Task: estimate the DFT-r2SCAN result for rhombohedral S₈ScTi₄ in R-3m.
Answer: resistivity times mean free path along worst axis 63.6 ×10⁻¹⁶ Ω m²

Q: What does DFT-r2SCAN give for Zr2AgZn16 in R3m?
A: The resistivity times mean free path along worst axis is 22.0 ×10⁻¹⁶ Ω m².

Task: estimate the DFT-r2SCAN result for orthorhombic CaRh₆Y₅ in Immm.
Answer: resistivity times mean free path along worst axis 16.4 ×10⁻¹⁶ Ω m²

Task: estimate the DFT-r2SCAN result for hexagonal MoRu₃ in P6₃/mmc.
Answer: resistivity times mean free path along worst axis 9.13 ×10⁻¹⁶ Ω m²

Q: What does DFT-r2SCAN give for La2Ir3CuSb4 in P-4m2?
A: The resistivity times mean free path along worst axis is 45.7 ×10⁻¹⁶ Ω m².

Q: What does DFT-r2SCAN give for MoIr in P4/mmm?
A: The resistivity times mean free path along worst axis is 8.94 ×10⁻¹⁶ Ω m².

Q: What does DFT-r2SCAN give for monoclinic RhYZn₃ in P2₁/m?
A: The resistivity times mean free path along worst axis is 22.9 ×10⁻¹⁶ Ω m².

Q: What does DFT-r2SCAN give for Y2Pd3CuGe4 in P-4m2?
A: The resistivity times mean free path along worst axis is 16.1 ×10⁻¹⁶ Ω m².

Q: What does DFT-r2SCAN give for La3Mg4Pd4 in Immm?
A: The resistivity times mean free path along worst axis is 24.8 ×10⁻¹⁶ Ω m².

Q: What does DFT-r2SCAN give for tetragonal AuCHf₂Ti in P4/mmm?
A: The resistivity times mean free path along worst axis is 27.3 ×10⁻¹⁶ Ω m².

Q: What does DFT-r2SCAN give for Cu2AgZn8 in C2/m?
A: The resistivity times mean free path along worst axis is 11.9 ×10⁻¹⁶ Ω m².

Q: What does DFT-r2SCAN give for orthorhombic Cr₂FeMn in Pmmm?
A: The resistivity times mean free path along worst axis is 37.4 ×10⁻¹⁶ Ω m² and the spin polarisation of current is 74 %.